{"formula": "Ag2Al2Se3S", "sg": "C2", "xc": "DFT-r2SCAN", "B/G": 3.18, "longitudinal wave speed c_L [km/s]": 4.15, "sound velocity v_T (shear mode) [km/s]": 1.96, "average sound speed v_avg [km/s]": 2.20, "Debye temperature [K]": 228, "glass limit of κ_lat [W/m-K]": 0.54}
{"formula": "Mn2NiAuN", "sg": "P4/mmm", "xc": "DFT-r2SCAN", "remark": "metallic, and in good metals electrons carry most of the heat", "B/G": 2.13, "longitudinal wave speed c_L [km/s]": 5.01, "sound velocity v_T (shear mode) [km/s]": 2.69, "average sound speed v_avg [km/s]": 3.01, "Debye temperature [K]": 387, "glass limit of κ_lat [W/m-K]": 1.1}
{"formula": "La2MnNi4Ge3", "sg": "P-4m2", "xc": "DFT-r2SCAN", "remark": "metallic, and in good metals electrons carry most of the heat", "B/G": 2.71, "longitudinal wave speed c_L [km/s]": 4.75, "sound velocity v_T (shear mode) [km/s]": 2.36, "average sound speed v_avg [km/s]": 2.65, "Debye temperature [K]": 307, "glass limit of κ_lat [W/m-K]": 0.79}
{"formula": "Y6SiSe5", "sg": "C2/m", "xc": "DFT-r2SCAN", "remark": "metallic, and in good metals electrons carry most of the heat", "B/G": 1.68, "longitudinal wave speed c_L [km/s]": 5.05, "sound velocity v_T (shear mode) [km/s]": 2.91, "average sound speed v_avg [km/s]": 3.23, "Debye temperature [K]": 332, "glass limit of κ_lat [W/m-K]": 0.72}
{"formula": "Bi8Te9", "sg": "R-3m", "xc": "r2SCAN+rVV10", "remark": "metallic, and in good metals electrons carry most of the heat", "B/G": 1.66, "longitudinal wave speed c_L [km/s]": 2.69, "sound velocity v_T (shear mode) [km/s]": 1.55, "average sound speed v_avg [km/s]": 1.72, "Debye temperature [K]": 157, "glass limit of κ_lat [W/m-K]": 0.30}
{"formula": "Y2Pd4InAl", "sg": "P-3m1", "xc": "DFT-r2SCAN", "remark": "metallic, and in good metals electrons carry most of the heat", "B/G": 3.13, "longitudinal wave speed c_L [km/s]": 4.47, "sound velocity v_T (shear mode) [km/s]": 2.12, "average sound speed v_avg [km/s]": 2.38, "Debye temperature [K]": 263, "glass limit of κ_lat [W/m-K]": 0.67}
{"formula": "Y4ZnIn", "sg": "P4/mmm", "xc": "DFT-r2SCAN", "remark": "metallic, and in good metals electrons carry most of the heat", "B/G": 1.52, "longitudinal wave speed c_L [km/s]": 4.31, "sound velocity v_T (shear mode) [km/s]": 2.55, "average sound speed v_avg [km/s]": 2.82, "Debye temperature [K]": 277, "glass limit of κ_lat [W/m-K]": 0.57}
{"formula": "3R β-CuSCN", "xc": "DFT-r2SCAN", "B/G": 3.22, "longitudinal wave speed c_L [km/s]": 5.01, "sound velocity v_T (shear mode) [km/s]": 2.35, "average sound speed v_avg [km/s]": 2.64, "Debye temperature [K]": 306, "glass limit of κ_lat [W/m-K]": 0.82}